Simulation summary

According to r2SCAN+rVV10, Y8P3Te4S [R-3m] has an ε2 at 3 eV excluding the intraband (Drude) term of 5.2 and an ε2 at 5 eV excluding the intraband (Drude) term of 9.5. At the r²SCAN level, hexagonal scandium magnesium platinum silicide (Sc₃Mg₃PtSi₂) [P6̄2m] shows an ε2 at 0.5 eV excluding the intraband (Drude) term of 29, an ε2 at 0.75 eV excluding the intraband (Drude) term of 32, an ε2 at 1 eV excluding the intraband (Drude) term of 32, an ε2 at 1.25 eV excluding the intraband (Drude) term of 21, an ε2 at 1.5 eV excluding the intraband (Drude) term of 26 and an ε2 at 2 eV excluding the intraband (Drude) term of 15. At the r²SCAN level, tetragonal Mg-Ti-Pt compound MgTi₂Pt₃ [P4/mmm] shows an ε2 at 0.5 eV excluding the intraband (Drude) term of 47, an ε2 at 0.75 eV excluding the intraband (Drude) term of 40, an ε2 at 1 eV excluding the intraband (Drude) term of 43, an ε2 at 1.25 eV excluding the intraband (Drude) term of 41, an ε2 at 1.5 eV excluding the intraband (Drude) term of 33 and an ε2 at 2 eV excluding the intraband (Drude) term of 21. At the r²SCAN level, tetragonal La-Au-Al compound La₄AuAl₃ [P4/mmm] shows an ε2 at 3 eV excluding the intraband (Drude) term of 9.5 and an ε2 at 5 eV excluding the intraband (Drude) term of 5.5.